{"formula": "AsNi5Sb", "sg": "#123", "xc": "DFT (r2SCAN)", "Poisson's coefficient ν": 0.39, "density [g/cc]": 9.07, "inverse volume compressibility [GPa]": 179}
{"formula": "GaTe8Ti4", "sg": "#216", "xc": "r2SCAN+rVV10", "average Bader charge of Ga [e]": 0.67, "average Bader charge of Ti [e]": 1.45, "average Bader charge of Te [e]": -0.81}